First-principles data

r2SCAN+U run on VMoO₅ (vanadyl molybdate) (P4/n, #85) finished: conventional cell volume = 187.9 Å³, number of atoms in the cell = 14
r2SCAN run on Sn₂O₃ (tin sesquioxide) (P2₁/c, #14) finished: unit cell volume (20 atoms) = 307.6 Å³